{"formula": "Hf4Rh2In5", "sg": "#10", "xc": "DFT (r2SCAN)", "volume-specific absorption cross-section σ_abs/V of a small sphere in H₂O (400–700 nm) [μm²/μm³]": 14, "volume-specific absorption cross-section σ_abs/V of a small sphere in H₂O (700–1350 nm) [μm²/μm³]": 4.4}
{"formula": "YbHgSn", "sg": "P63mc", "xc": "DFT (r2SCAN)", "volume-specific absorption cross-section σ_abs/V of a small sphere in H₂O (400–700 nm) [μm²/μm³]": 9.0, "volume-specific absorption cross-section σ_abs/V of a small sphere in H₂O (700–1350 nm) [μm²/μm³]": 3.9}
{"formula": "Rh6Ga5Al", "sg": "Immm", "xc": "DFT (r2SCAN)", "volume-specific absorption cross-section σ_abs/V of a small sphere in H₂O (400–700 nm) [μm²/μm³]": 15, "volume-specific absorption cross-section σ_abs/V of a small sphere in H₂O (700–1350 nm) [μm²/μm³]": 7.8}
{"formula": "Ca3Cu2Ge2P4", "sg": "P-3m1", "xc": "r²SCAN+rVV10", "volume-specific absorption cross-section σ_abs/V of a small sphere in H₂O (400–700 nm) [μm²/μm³]": 6.5, "volume-specific absorption cross-section σ_abs/V of a small sphere in H₂O (700–1350 nm) [μm²/μm³]": 0.78}
{"formula": "YbHf2H7", "sg": "#107", "xc": "DFT (r2SCAN)", "volume-specific absorption cross-section σ_abs/V of a small sphere in H₂O (400–700 nm) [μm²/μm³]": 22, "volume-specific absorption cross-section σ_abs/V of a small sphere in H₂O (700–1350 nm) [μm²/μm³]": 7.7}
{"formula": "Sr2Ag6P5", "sg": "#139", "xc": "DFT (r2SCAN)", "volume-specific absorption cross-section σ_abs/V of a small sphere in H₂O (400–700 nm) [μm²/μm³]": 11, "volume-specific absorption cross-section σ_abs/V of a small sphere in H₂O (700–1350 nm) [μm²/μm³]": 8.9}
{"formula": "La2RhPd", "sg": "C2/m", "xc": "DFT (r2SCAN)", "volume-specific absorption cross-section σ_abs/V of a small sphere in H₂O (400–700 nm) [μm²/μm³]": 14, "volume-specific absorption cross-section σ_abs/V of a small sphere in H₂O (700–1350 nm) [μm²/μm³]": 5.6}
{"formula": "SrRh2Al3", "sg": "#63", "xc": "DFT (r2SCAN)", "volume-specific absorption cross-section σ_abs/V of a small sphere in H₂O (400–700 nm) [μm²/μm³]": 26, "volume-specific absorption cross-section σ_abs/V of a small sphere in H₂O (700–1350 nm) [μm²/μm³]": 6.7}
{"formula": "Sc2IrPt", "sg": "#225", "xc": "DFT (r2SCAN)", "volume-specific absorption cross-section σ_abs/V of a small sphere in H₂O (400–700 nm) [μm²/μm³]": 27, "volume-specific absorption cross-section σ_abs/V of a small sphere in H₂O (700–1350 nm) [μm²/μm³]": 4.7}
{"formula": "Ba2AgAu6Sn", "sg": "#12", "xc": "DFT (r2SCAN)", "volume-specific absorption cross-section σ_abs/V of a small sphere in H₂O (400–700 nm) [μm²/μm³]": 28, "volume-specific absorption cross-section σ_abs/V of a small sphere in H₂O (700–1350 nm) [μm²/μm³]": 4.7}
{"formula": "BaPd2As", "sg": "#141", "xc": "r²SCAN+rVV10", "volume-specific absorption cross-section σ_abs/V of a small sphere in H₂O (400–700 nm) [μm²/μm³]": 17, "volume-specific absorption cross-section σ_abs/V of a small sphere in H₂O (700–1350 nm) [μm²/μm³]": 11}
{"formula": "Sc2Ti3Zn2", "sg": "#160", "xc": "DFT (r2SCAN)", "volume-specific absorption cross-section σ_abs/V of a small sphere in H₂O (400–700 nm) [μm²/μm³]": 15, "volume-specific absorption cross-section σ_abs/V of a small sphere in H₂O (700–1350 nm) [μm²/μm³]": 4.8}
{"formula": "Nb2MoCu", "sg": "#123", "xc": "DFT (r2SCAN)", "volume-specific absorption cross-section σ_abs/V of a small sphere in H₂O (400–700 nm) [μm²/μm³]": 10, "volume-specific absorption cross-section σ_abs/V of a small sphere in H₂O (700–1350 nm) [μm²/μm³]": 3.9}
{"formula": "YRhP", "sg": "#198", "xc": "DFT (r2SCAN)", "volume-specific absorption cross-section σ_abs/V of a small sphere in H₂O (400–700 nm) [μm²/μm³]": 15, "volume-specific absorption cross-section σ_abs/V of a small sphere in H₂O (700–1350 nm) [μm²/μm³]": 5.0}
{"formula": "Sr3Cu4Zn7", "sg": "#12", "xc": "DFT (r2SCAN)", "volume-specific absorption cross-section σ_abs/V of a small sphere in H₂O (400–700 nm) [μm²/μm³]": 29, "volume-specific absorption cross-section σ_abs/V of a small sphere in H₂O (700–1350 nm) [μm²/μm³]": 4.8}
{"formula": "Hf2ZrIr2CuAl3", "sg": "#38", "xc": "DFT (r2SCAN)", "volume-specific absorption cross-section σ_abs/V of a small sphere in H₂O (400–700 nm) [μm²/μm³]": 13, "volume-specific absorption cross-section σ_abs/V of a small sphere in H₂O (700–1350 nm) [μm²/μm³]": 3.6}
{"formula": "MgAu2Zn4", "sg": "#166", "xc": "DFT (r2SCAN)", "volume-specific absorption cross-section σ_abs/V of a small sphere in H₂O (400–700 nm) [μm²/μm³]": 17, "volume-specific absorption cross-section σ_abs/V of a small sphere in H₂O (700–1350 nm) [μm²/μm³]": 1.7}
{"formula": "Y6Cu2Au", "sg": "#71", "xc": "DFT (r2SCAN)", "volume-specific absorption cross-section σ_abs/V of a small sphere in H₂O (400–700 nm) [μm²/μm³]": 24, "volume-specific absorption cross-section σ_abs/V of a small sphere in H₂O (700–1350 nm) [μm²/μm³]": 5.2}
{"formula": "V2Rh5Ir", "sg": "#38", "xc": "DFT (r2SCAN)", "volume-specific absorption cross-section σ_abs/V of a small sphere in H₂O (400–700 nm) [μm²/μm³]": 5.3, "volume-specific absorption cross-section σ_abs/V of a small sphere in H₂O (700–1350 nm) [μm²/μm³]": 2.0}
{"formula": "ZrNiPdAl5", "sg": "I4mm", "xc": "DFT (r2SCAN)", "volume-specific absorption cross-section σ_abs/V of a small sphere in H₂O (400–700 nm) [μm²/μm³]": 12, "volume-specific absorption cross-section σ_abs/V of a small sphere in H₂O (700–1350 nm) [μm²/μm³]": 4.4}
{"formula": "LaMgSnBi", "sg": "#47", "xc": "r²SCAN+rVV10", "volume-specific absorption cross-section σ_abs/V of a small sphere in H₂O (400–700 nm) [μm²/μm³]": 21, "volume-specific absorption cross-section σ_abs/V of a small sphere in H₂O (700–1350 nm) [μm²/μm³]": 4.6}
{"formula": "Zr2AlSn3", "sg": "#38", "xc": "DFT (r2SCAN)", "volume-specific absorption cross-section σ_abs/V of a small sphere in H₂O (400–700 nm) [μm²/μm³]": 9.7, "volume-specific absorption cross-section σ_abs/V of a small sphere in H₂O (700–1350 nm) [μm²/μm³]": 4.4}
{"formula": "KRh2As2", "sg": "#139", "xc": "DFT (r2SCAN)", "volume-specific absorption cross-section σ_abs/V of a small sphere in H₂O (400–700 nm) [μm²/μm³]": 14, "volume-specific absorption cross-section σ_abs/V of a small sphere in H₂O (700–1350 nm) [μm²/μm³]": 8.1}
{"formula": "CePtAl", "sg": "#62", "xc": "DFT (r2SCAN)", "volume-specific absorption cross-section σ_abs/V of a small sphere in H₂O (400–700 nm) [μm²/μm³]": 18, "volume-specific absorption cross-section σ_abs/V of a small sphere in H₂O (700–1350 nm) [μm²/μm³]": 5.1}